DFT results

Compound & Functional & Remark & Result \\
\hline
TeO2 (101) on HgCdTe2 (001) [zincblende (100)] & r²SCAN+rVV10 & - & W_sep 0.36 J m-2; shortest nearest-neighbour distance across the interface 2.48 Å \\
WN (0001) on Nb3Te (111) & r²SCAN+rVV10 & - & W_sep 5.34 J m-2; shortest nearest-neighbour distance across the interface 2.66 Å; interfacial contact potential 1.70 eV \\
Pd7Se2 (001) on AlSb (100) & r²SCAN+rVV10 & this method failed a lab check: work of separation & W_sep 2.49 J m-2 \\
TmAu (111) on BaAgSb (0001) & r²SCAN+rVV10 & this method failed a lab check: work of separation & W_sep 1.13 J m-2 \\
LaBO3 (100) on Sr2Si (001) & r²SCAN+rVV10 & - & W_sep 1.42 J m-2; shortest nearest-neighbour distance across the interface 2.44 Å; interfacial dipole shift 0.0546 eV \\
TbAs (100) on CaS (100), fit 2 & r²SCAN+rVV10 & this method failed a lab check: work of separation & W_sep 0.459 J m-2 \\
Lu2WO6 (100) on FeS2 (100) & r²SCAN+rVV10 & - & W_sep 0.989 J m-2; shortest nearest-neighbour distance across the interface 1.97 Å; interfacial dipole shift -0.671 eV \\
Ta2B (101) on cubic TaN (100) & r²SCAN+rVV10 & - & W_sep 3.39 J m-2; shortest nearest-neighbour distance across the interface 2.10 Å; interfacial contact potential 0.691 eV \\